DFT results

DFT (PBEsol) gives monoclinic Sc3InGa2N6 in P2/m, No. 10 a conventional cell volume (12 atoms) of 130.6 Å³.

DFT (r2SCAN) predicts that tetragonal BaSrCd2F8 in I-4, No. 82 has a conventional cell volume of 378.7 Å³ and a number of atoms in the cell of 24.

PET-OMat-S (machine-learned potential) predicts that trigonal TiSi3C4 in P3m1, No. 156 has a conventional cell volume (Z = 1) of 89.53 Å³.

DFT (r2SCAN) predicts that LaAlTa2O8 in P2/m has a conventional cell volume (12 atoms) of 147.6 Å³.

DFT (PBEsol) gives orthorhombic Zr2Ti2CN in Cmmm, No. 65 a conventional cell volume (12 atoms) of 170.9 Å³.

GFN1-xTB (tight binding) predicts that 2H-WSSe in P63mc has a conventional cell volume of 106.6 Å³ and a number of formula units Z of 2.

r2SCAN+rVV10 predicts that KMgBr2Cl in Cmcm has a conventional cell volume of 521.2 Å³ and a number of atoms in the cell of 20.

r2SCAN+U predicts that triclinic nickel orthophosphate in P-1, No. 2 has a conventional cell volume of 141.8 Å³ and a number of formula units Z of 1.

PET-OMat-S (machine-learned potential) gives monoclinic Ag2CuIn4 in C2/m, No. 12 a conventional cell volume (14 atoms) of 309.6 Å³ and a volume per atom of 22.12 Å³.

DFT (PBEsol) gives tetragonal V4MoPt5 in P4/mmm, No. 123 a conventional cell volume (10 atoms) of 140.0 Å³.

r2SCANh gives zinc-blende boron monophosphide in F-43m, No. 216 a conventional cell volume (Z = 4) of 92.96 Å³.

DFT (PBE) gives rutile-type iridium(IV) oxide a conventional cell volume of 65.01 Å³ and a number of atoms in the cell of 6.

DFT (r2SCAN) predicts that Hf4O5 in I4/m has a conventional cell volume of 219.1 Å³, a number of formula units Z of 2 and a volume per atom of 12.17 Å³.

EAM (force field) gives rhombohedral AgCu5Al2 in R-3m, No. 166 a conventional cell volume (hexagonal axes, 24 atoms) of 332.2 Å³ and a volume per atom of 13.84 Å³.

DFT (PBEsol) predicts that chalcopyrite lithium selenogallate has a conventional cell volume of 368.1 Å³ and a number of formula units Z of 4.

PET-MAD-S 1.6 (machine-learned potential) predicts that α-cristobalite silicon(IV) oxide in P41212, No. 92 has a conventional cell volume (12 atoms) of 172.4 Å³.

r2SCAN+rVV10 gives monoclinic C11H21N2O5P in P21, No. 4 a conventional cell volume of 669.6 Å³ and a number of atoms in the cell of 80.

revPBE gives hexagonal TaCu in P63/mmc, No. 194 a conventional cell volume (Z = 2) of 67.12 Å³.

r2SCAN+U predicts that monoclinic Mn2O(BO3) in P21/c, No. 14 has a conventional cell volume of 288.7 Å³, a number of formula units Z of 4 and a volume per atom of 10.31 Å³.

DFT (r2SCAN) predicts that tetragonal LaGe2TaO8 in I-4m2, No. 119 has a conventional cell volume (24 atoms) of 304.0 Å³ and a volume per atom of 12.66 Å³.

optB86b-vdW gives PbSb in Fm-3m a conventional cell volume (Z = 4) of 253.0 Å³.

PET-OMat-S (machine-learned potential) predicts that orthorhombic hafnium(IV) sulfide in Pca21, No. 29 has a conventional cell volume (12 atoms) of 238.5 Å³ and a volume per atom of 19.87 Å³.

DFT (PBEsol) gives orthorhombic NbZr3Si4 in Pmmm, No. 47 a conventional cell volume (8 atoms) of 136.5 Å³ and a volume per atom of 17.06 Å³.

DFT (r2SCAN) predicts that Na7CaTi8Te16 in P-3m1 has a conventional cell volume (Z = 1) of 864.3 Å³.

B1WC predicts that rhombohedral Mg3MoO6 in R3, No. 146 has a conventional cell volume (hexagonal axes) of 308.9 Å³ and a number of formula units Z of 3.

DFT (PBEsol) gives orthorhombic Ta6VFe in Fmmm, No. 69 a conventional cell volume of 516.0 Å³, a number of atoms in the cell of 32 and a volume per atom of 16.12 Å³.

LAK gives hexagonal PtAu15 in P-6m2, No. 187 a conventional cell volume (16 atoms) of 305.1 Å³.

PET-OMat-S (machine-learned potential) gives rhombohedral K2BeGeCl6 in R3, No. 146 a conventional cell volume (hexagonal axes) of 999.9 Å³, a number of formula units Z of 3 and a volume per atom of 33.33 Å³.

SevenNet-l3i5+D3(BJ) (machine-learned potential) gives orthorhombic In2AlN3 in Immm, No. 71 a conventional cell volume of 136.0 Å³ and a number of atoms in the cell of 12.

r2SCAN+rVV10 predicts that tetragonal BiIn2Te4 in I4/m, No. 87 has a conventional cell volume (Z = 2) of 500.6 Å³.

rVV10 predicts that tetragonal platinum ditelluride in I4/mmm, No. 139 has a conventional cell volume (Z = 4) of 333.0 Å³.

DFT (r2SCAN) gives rhombohedral FrKBr2 in R-3m, No. 166 a conventional cell volume (hexagonal axes, Z = 3) of 521.3 Å³.